Computed values

compound	symmetry	theory	result
GaAgTe2	P-42_1m	r2SCAN	unit-cell volume (Z = 2) 211.5 Å³
NaBaYWO6	F-43m	MS1	unit cell volume 578.1 Å³; number of atoms in the cell 40
Ag2SeO4 (silver selenate)	Fddd	HSE06	unit-cell volume 856.2 Å³; number of formula units Z 8
α-sodium azide	-	PET-OMat-S (machine-learned potential)	cell volume V (8 atoms) 120.9 Å³
MnFeSb	F-43m	r2SCAN	volume of the unit cell 217.3 Å³; number of formula units Z 4
C40 vanadium disilicide	P6_422	LAK	conventional cell volume 113.8 Å³; number of atoms in the cell 9
Sr4SnO5	P2_1/m	r2SCAN	conventional cell volume (80 atoms) 1379 Å³
LaNiGe2	R-3m	PET-OMat-S (machine-learned potential)	unit cell volume (hexagonal axes, Z = 3) 236.9 Å³
Li2AuAl3O6	C2/m	PW91	conventional cell volume 255.4 Å³; number of atoms in the cell 24; volume per atom 10.64 Å³
TiMo	Cmmm	PBE	volume of the unit cell 63.79 Å³; number of formula units Z 2
SbBO4	I-4	r²SCAN+rVV10	volume of the unit cell (12 atoms) 153.4 Å³
Sc2Mg3Ag	Pmm2	r2SCAN	conventional cell volume (Z = 1) 131.9 Å³
Co4Al3	I4/mmm	r2SCAN	unit-cell volume (14 atoms) 169.2 Å³
Ru5PdGa6	Immm	PBEsol	conventional cell volume 322.9 Å³; number of formula units Z 2
KCo2SbCl8	R-3	r²SCAN+U+rVV10	cell volume V (hexagonal axes) 935.6 Å³; number of atoms in the cell 36; volume per atom 25.99 Å³
TiTa2Ge6	C222	PBEsol	unit cell volume 281.8 Å³; number of atoms in the cell 18